{"compound": "SiC", "space_group": "I212121, #24", "method": "LDA", "unit-cell volume [Å³]": 170.1, "number of formula units Z": 8}
{"compound": "TlCa2NbO6", "space_group": "P21/c, #14", "method": "PBEsol", "volume of the conventional unit cell (20 atoms) [Å³]": 257.0, "volume per atom [Å³]": 12.85}
{"compound": "AlBNAs", "space_group": "P-6m2, #187", "method": "rVV10", "remark": "doubtful: it relaxed to a cell whose proportions differ from the given one's by over 8%", "unit-cell volume (4 atoms) [Å³]": 65.55}
{"compound": "La3In", "space_group": "I4/mmm, #139", "method": "r²SCAN", "unit cell volume (Z = 2) [Å³]": 260.2}